FeTa4W3 (space group Pmmm) / r²SCAN / net magnetic moment per formula unit: 0.00 μB
CoRu (space group R-3m) / PBEsol (remark: not the ground state; doubtful) / magnetic moment: 0.57 μB per formula unit
Pd4RbS2 (space group Cmmm) / r2SCAN+rVV10 (remark: the magnetic order is undecided) / net moment: 0.4 μB/formula unit
NRu2V4 (space group Fd-3m) / PBEsol / magnetic moment per formula unit: 0.00 μB
Cr4GaLiS8 (space group F-43m) / r²SCAN / total magnetic moment: 0.00 μB per formula unit
BCN (space group Cc) / r²SCAN / magnetic moment: 0.00 μB per formula unit
NiCu (space group P4/nmm) / PBE / magnetic moment: 0.40 μB/formula unit
F3FeK (space group I4/mcm) / r2SCAN+U / magnetic moment: 0.00 μB/formula unit
CuN2Zr (space group R-3m) / PBE (remark: another spin order may be lower) / net moment: 0.69 μB/formula unit
Cl3Ta (space group C2/m) / r2SCAN+D4 / net magnetic moment: 0.00 μB/formula unit
Eu2GdO6Os (space group R-3) / r²SCAN / net magnetic moment per formula unit: 18.0 μB
BeCu2I4 (space group I-4) / HSE06+D3 / magnetic moment per formula unit: 0.00 μB
Gd3O16V4Y (space group C222) / r2SCAN+U (remark: the magnetic order is undecided) / magnetic moment: 7.00 μB/formula unit
La3Ni3Sb4 (space group I-43d) / r²SCAN / magnetic moment: 0.00 μB per formula unit
CsFeO4Si (space group F-43m) / r²SCAN / magnetic moment: 0.00 μB/formula unit
AuSbTe (space group C2/c) / r2SCAN+rVV10 / total magnetic moment: 0.00 μB per formula unit